First-principles data

## PtGaCrO6 (P42nm), at 600 K
DFT (r2SCAN) results
cubic anharmonicity of the forces at classical thermal amplitudes as a percentage of the harmonic term: 18
percentage contribution of four-phonon processes to the scattering of heat-carrying phonons: 6
100 × κ_C/(κ_P + κ_C): 5